Calculated properties

compound; symmetry; method; remark; result
NaLa(CO3)2; Pmc21; HSE06; -; "unit cell volume 241.4 Å³; number of formula units Z 2; volume per atom 12.07 Å³"
TiNbRu3Ga; Amm2; PBEsol; -; "unit cell volume 171.8 Å³; number of formula units Z 2"
CaF2-type CoSi2; -; PBE; -; "cell volume 155.0 Å³; number of formula units Z 4"
BaAg2SnS4; I222; rev-vdW-DF2; -; "unit cell volume 399.5 Å³; number of atoms in the cell 16; volume per atom 24.97 Å³"
AgNCO; R3m; LDA; -; "unit cell volume (hexagonal axes, Z = 3) 160.5 Å³; volume per atom 13.37 Å³"
wurtzite CdSe; P6_3mc; r2SCAN; -; "volume of the conventional unit cell (Z = 2) 115.2 Å³; volume per atom 28.80 Å³"
Ti2VBi; P4/mmm; LDA; -; volume of the unit cell (4 atoms) 66.87 Å³
CrRu3O8; Cmmm; r2SCAN; -; conventional cell volume (Z = 2) 247.2 Å³
NaRa2ReO6; Fm-3m; r2SCAN; -; cell volume (40 atoms) 600.7 Å³
Cs3TaO8; I-42m; WC; -; "unit cell volume 433.0 Å³; number of atoms in the cell 24"
Ba4CrRe2O12; R-3m; PBE+U; -; "unit cell volume (hexagonal axes) 795.7 Å³; number of formula units Z 3"
LiBO2; Pca21; HSE06; -; "unit cell volume 227.5 Å³; number of formula units Z 8"
Ba3GeO; Pm-3m; r2SCAN; -; unit cell volume (Z = 1) 154.9 Å³
InAsS; P2_1/m; PBEsol; -; "unit-cell volume 127.7 Å³; number of formula units Z 2"
SrAsF5; Pbcm; r2SCAN; -; cell volume V (Z = 4) 415.0 Å³
ZrV3Se8; R-3m; rev-vdW-DF2; -; conventional cell volume (hexagonal axes, Z = 3) 779.4 Å³
IrNi3Si4; Pm; GFN1-xTB (tight binding); doubtful: it relaxed to a cell whose proportions differ from the given one's by over 8%; "volume of the conventional unit cell 113.9 Å³; number of atoms in the cell 8"
AgCu2Sb; F-43m; LDA; -; conventional cell volume (Z = 4) 249.4 Å³
Ba3In2As4; C2/m; r2SCAN; -; "volume of the conventional unit cell 575.1 Å³; number of formula units Z 2; volume per atom 31.95 Å³"
ScAlN2; P4/mmm; PET-MAD-S 1.6+D3(BJ) (machine-learned potential); -; "volume of the unit cell 39.33 Å³; number of atoms in the cell 4"
Cu4AuZn8; I4/mmm; r2SCAN; -; cell volume V (26 atoms) 354.9 Å³
Si5GeN8; Pm; r2SCAN; -; "cell volume V 149.8 Å³; number of atoms in the cell 14; volume per atom 10.70 Å³"
Hg2MgZn3S6; Pm; PET-OMat-S (machine-learned potential); -; "conventional cell volume (12 atoms) 274.0 Å³; volume per atom 22.84 Å³"
ScGa2N3; Imm2; r2SCAN; -; conventional cell volume (Z = 2) 143.8 Å³
SrCaGe; Pnma; PET-MAD-S 1.6 (machine-learned potential); -; unit cell volume (12 atoms) 364.9 Å³
Sr2TeI2; R-3m; MACE-MPA-0+D3(BJ) (machine-learned potential); -; "cell volume V (hexagonal axes) 611.1 Å³; number of formula units Z 3; volume per atom 40.74 Å³"
Pb4SSe2Te; Cmme; PET-MAD-S 1.6 (machine-learned potential); -; "unit cell volume 971.1 Å³; number of formula units Z 4"
Y3CoTe; P21/m; r2SCAN; -; "unit cell volume 260.2 Å³; number of atoms in the cell 10"
Hf3SnO8; P2; r2SCAN; -; "cell volume 145.7 Å³; number of atoms in the cell 12"
NZP-type RbTi2(PO4)3; -; r2SCAN; -; "conventional cell volume (hexagonal axes) 1423 Å³; number of formula units Z 6"
AlBO3; C2/c; r2SCAN; -; cell volume V (Z = 24) 916.8 Å³
Sr3In2Al; Pnma; r2SCAN; -; volume of the unit cell (24 atoms) 855.4 Å³